Computed values

Ti2Ta2Nb5 (P-1) by r²SCAN → permittivity at 633 nm (ε1) -5.2, permittivity at 633 nm (ε2) 13
CrMgON (#123) by r²SCAN → permittivity at 633 nm (ε1) 9.9, permittivity at 633 nm (ε2) 2.0
Sn₂ZnPd₄Ca (#166) by r²SCAN → permittivity at 633 nm (ε1) -6.4, permittivity at 633 nm (ε2) 8.1
Sr2Pd4Sn3Si (P-4m2) by r²SCAN → permittivity at 633 nm (ε1) -11, permittivity at 633 nm (ε2) 9.0
InTi₃N (#63) by r²SCAN → permittivity at 633 nm (ε1) 3.2, permittivity at 633 nm (ε2) 20
SnAu₆Ca (#2) by r²SCAN → permittivity at 633 nm (ε1) -16, permittivity at 633 nm (ε2) 15
ZnCu₅ (#189) by r²SCAN → permittivity at 633 nm (ε1) -18, permittivity at 633 nm (ε2) 10
GaCu₄Sc₅ (#123) by r²SCAN → permittivity at 633 nm (ε1) -1.8, permittivity at 633 nm (ε2) 11
Ga₆CuBa (#123) by r²SCAN → permittivity at 633 nm (ε1) -2.6, permittivity at 633 nm (ε2) 21
Zr2CSb (P63/mmc) by r²SCAN → permittivity at 633 nm (ε1) -4.8, permittivity at 633 nm (ε2) 17
Zr₂Hf₂C₃ (#12) by r²SCAN → permittivity at 633 nm (ε1) 5.1, permittivity at 633 nm (ε2) 12
SnZn₂PtSr (#44) by r²SCAN → permittivity at 633 nm (ε1) -14, permittivity at 633 nm (ε2) 20
PtPd₆Li (#225) by r²SCAN → permittivity at 633 nm (ε1) -16, permittivity at 633 nm (ε2) 12
In₃La₂ (#127) by r²SCAN → permittivity at 633 nm (ε1) -4.7, permittivity at 633 nm (ε2) 24
RhTa (#123) by r²SCAN → permittivity at 633 nm (ε1) 8.6, permittivity at 633 nm (ε2) 26
Ag8GaAl2 (C2/m) by r²SCAN → permittivity at 633 nm (ε1) -14, permittivity at 633 nm (ε2) 11
SrCa2Mg2 (P4/mbm) by r²SCAN → permittivity at 633 nm (ε1) -6.9, permittivity at 633 nm (ε2) 8.3
YScMg14 (P4/mmm) by r²SCAN → permittivity at 633 nm (ε1) -21, permittivity at 633 nm (ε2) 18
Hf2VFe3 (R-3m) by r²SCAN → permittivity at 633 nm (ε1) 0.94, permittivity at 633 nm (ε2) 31
Ga₄Ag₅Ba₂ (#12) by r²SCAN → permittivity at 633 nm (ε1) -2.7, permittivity at 633 nm (ε2) 18
ordered ZnIn₀.₅Ga₄.₅ (#191) by r²SCAN → permittivity at 633 nm (ε1) -41, permittivity at 633 nm (ε2) 28
HfScY (#63) by r²SCAN → permittivity at 633 nm (ε1) 0.92, permittivity at 633 nm (ε2) 21
Cu12Sb4S13 (I-43m) by r²SCAN → permittivity at 633 nm (ε1) 10, permittivity at 633 nm (ε2) 5.6
PdAg4Zn15 (P4/mmm) by r²SCAN → permittivity at 633 nm (ε1) -22, permittivity at 633 nm (ε2) 19